DFT results

Calculations on CrAs4 (space group C2/c) with DFT-r2SCAN yield a mean Bader charge (Cr) of 0.95 e and a mean Bader charge (As) of -0.24 e.
Calculations on Mg8Au2In (space group Imm2) with DFT-r2SCAN yield a mean Bader charge (Mg) of 1.42 e, a mean Bader charge (Au) of -4.00 e and a mean Bader charge (In) of -3.36 e.
With r2SCAN+rVV10, we obtain for MnSnTe2 (space group R-3m) a mean Bader charge (Mn) of 0.99 e, a mean Bader charge (Sn) of 0.72 e and a mean Bader charge (Te) of -0.85 e.
With DFT-r2SCAN, we obtain for Nb₄InC₂P (space group P-6m2) a mean Bader charge (Nb) of 1.39 e, a mean Bader charge (In) of -0.54 e, a mean Bader charge (C) of -1.87 e and a mean Bader charge (P) of -1.26 e.
With DFT-r2SCAN, we obtain for Cu₁₀Fe₂Sb₄S₁₃ (space group I-42m) a mean Bader charge (Cu) of 0.52 e, a mean Bader charge (Fe) of 0.92 e, a mean Bader charge (Sb) of 1.08 e and a mean Bader charge (S) of -0.87 e.
Calculations on Y₃ZnSi₂ (space group Pnma) with DFT-r2SCAN yield a mean Bader charge (Y) of 1.54 e, a mean Bader charge (Zn) of -0.85 e and a mean Bader charge (Si) of -1.88 e.
With DFT-r2SCAN, we obtain for CuMnGaSe₃ (space group Cm) a mean Bader charge (Cu) of 0.42 e, a mean Bader charge (Mn) of 1.11 e, a mean Bader charge (Ga) of 1.07 e and a mean Bader charge (Se) of -0.87 e.
With DFT-r2SCAN, we obtain for CaAgF₅ (space group P-1) a mean Bader charge (Ag) of 1.61 e, a mean Bader charge (Ca) of 1.72 e and a mean Bader charge (F) of -0.67 e.
Calculations on NaCe2Br6 (space group P-31m) with r2SCAN+U yield a mean Bader charge (Na) of 0.89 e, a mean Bader charge (Ce) of 1.81 e and a mean Bader charge (Br) of -0.75 e.
With DFT-r2SCAN, we obtain for CrMnAl4 (space group P4/mmm) a mean Bader charge (Cr) of -0.77 e, a mean Bader charge (Mn) of -0.96 e and a mean Bader charge (Al) of 0.43 e.
With DFT-r2SCAN, we obtain for NaMg₄As₃ (space group R-3m) a mean Bader charge (Na) of 0.85 e, a mean Bader charge (Mg) of 1.58 e and a mean Bader charge (As) of -2.39 e.
With DFT-r2SCAN, we obtain for Sc3PtGa2Al3 (space group P-62m) a mean Bader charge (Sc) of 1.53 e, a mean Bader charge (Pt) of -4.04 e, a mean Bader charge (Ga) of -2.37 e and a mean Bader charge (Al) of 1.39 e.
Calculations on C26H20N2O8 (space group P-1) with r2SCAN+rVV10 yield a mean Bader charge (C) of 0.33 e, a mean Bader charge (H) of 0.20 e, a mean Bader charge (O) of -1.24 e and a mean Bader charge (N) of -1.34 e.
Calculations on CuGe₃As₄ (space group Pmn2₁) with DFT-r2SCAN yield a mean Bader charge (Cu) of 0.23 e, a mean Bader charge (Ge) of 0.45 e and a mean Bader charge (As) of -0.40 e.
With DFT-r2SCAN, we obtain for Y₃PtGa₅ (space group P-62m) a mean Bader charge (Y) of 1.61 e, a mean Bader charge (Pt) of -1.69 e and a mean Bader charge (Ga) of -0.62 e.
With DFT-r2SCAN, we obtain for Y₃Au₄Ga₄ (space group Immm) a mean Bader charge (Y) of 1.79 e, a mean Bader charge (Au) of -1.38 e and a mean Bader charge (Ga) of 0.04 e.
With DFT-r2SCAN, we obtain for Hf₆InSb₂ (space group P-62m) a mean Bader charge (Hf) of 0.93 e, a mean Bader charge (In) of -1.82 e and a mean Bader charge (Sb) of -1.87 e.
With DFT-r2SCAN, we obtain for Bi2CdRhO6 (space group R3) a mean Bader charge (Bi) of 1.96 e, a mean Bader charge (Cd) of 1.30 e, a mean Bader charge (Rh) of 1.53 e and a mean Bader charge (O) of -1.13 e.
Calculations on KAs (space group P2₁2₁2₁) with r2SCAN+rVV10 yield a mean Bader charge (K) of 0.76 e and a mean Bader charge (As) of -0.76 e.
Calculations on Pt₅Al₂Ge (space group Pbam) with DFT-r2SCAN yield a mean Bader charge (Pt) of -1.02 e, a mean Bader charge (Al) of 2.15 e and a mean Bader charge (Ge) of 0.80 e.
With DFT-r2SCAN, we obtain for Ti₄SbAs₂P (space group P-3m1) a mean Bader charge (Ti) of 1.43 e, a mean Bader charge (Sb) of -1.22 e, a mean Bader charge (As) of -1.39 e and a mean Bader charge (P) of -1.71 e.
With DFT-r2SCAN, we obtain for Y4Zr3O12 (space group P1) a mean Bader charge (Y) of 2.23 e, a mean Bader charge (Zr) of 2.67 e and a mean Bader charge (O) of -1.41 e.
Calculations on ScPt4ZnGa2 (space group P4/mmm) with DFT-r2SCAN yield a mean Bader charge (Sc) of 1.65 e, a mean Bader charge (Pt) of -0.94 e, a mean Bader charge (Zn) of 0.68 e and a mean Bader charge (Ga) of 0.71 e.
With DFT-r2SCAN, we obtain for CaScPdPt (space group F-43m) a mean Bader charge (Ca) of 1.32 e, a mean Bader charge (Sc) of 1.63 e, a mean Bader charge (Pd) of -1.18 e and a mean Bader charge (Pt) of -1.77 e.
Calculations on Gd5Rh3 (space group P63/mcm) with DFT-r2SCAN yield a mean Bader charge (Gd) of 1.20 e and a mean Bader charge (Rh) of -2.00 e.
With DFT-r2SCAN, we obtain for YNiAuIn (space group F-43m) a mean Bader charge (Y) of 1.69 e, a mean Bader charge (Ni) of -0.65 e, a mean Bader charge (Au) of -1.26 e and a mean Bader charge (In) of 0.22 e.
With DFT-r2SCAN, we obtain for Y₄PtGa₃ (space group Pmm2) a mean Bader charge (Y) of 1.62 e, a mean Bader charge (Pt) of -2.18 e and a mean Bader charge (Ga) of -1.43 e.
Calculations on Mg₂B (space group R3m) with DFT-r2SCAN yield a mean Bader charge (Mg) of 0.60 e and a mean Bader charge (B) of -1.08 e.
Calculations on MgB4 (space group Pnma) with DFT-r2SCAN yield a mean Bader charge (Mg) of 1.68 e and a mean Bader charge (B) of -0.42 e.
With DFT-r2SCAN, we obtain for Ti₄ZnAlN₂ (space group P-6m2) a mean Bader charge (Ti) of 1.40 e, a mean Bader charge (Zn) of -0.96 e, a mean Bader charge (Al) of -0.84 e and a mean Bader charge (N) of -1.90 e.
With r2SCAN+rVV10, we obtain for K₄Br₂ClF (space group Imma) a mean Bader charge (K) of 0.85 e, a mean Bader charge (Br) of -0.83 e, a mean Bader charge (Cl) of -0.84 e and a mean Bader charge (F) of -0.89 e.
Calculations on Sr₂FeVO₆ (space group P4/mmm) with r2SCAN+U yield a mean Bader charge (Sr) of 1.63 e, a mean Bader charge (Fe) of 1.90 e, a mean Bader charge (V) of 2.36 e and a mean Bader charge (O) of -1.25 e.